r2SCAN run on orthorhombic TiK₄SiP₄ [I222, #23] finished: total magnetic moment = 0.00 μB per formula unit
PBE run on CaGdAg2Ge2 [P3m1] finished: total magnetic moment = 0.00 μB per formula unit
r²SCAN+rVV10 run on rhombohedral TaIn₂Se₂ [R3m, #160] finished: total magnetic moment = 0.00 μB per formula unit
r2SCAN run on tetragonal MoPr₂C₂ [P4₂/mnm, #136] (remark: 4f moments left out) finished: total magnetic moment = 0.00 μB per formula unit
HSE06+D3 run on orthorhombic InRbTe [Cmcm, #63] finished: total magnetic moment = 0.00 μB per formula unit
r2SCAN run on tetragonal Ir₃CoY₂Ge₄ [P-4m2, #115] finished: total magnetic moment = 0.00 μB per formula unit
revTPSS run on purple plague (Al₂Au) finished: total magnetic moment = 0.00 μB per formula unit
r2SCAN run on tetragonal Sn₂Cu₂La [P4/nmm, #129] finished: total magnetic moment = 0.00 μB per formula unit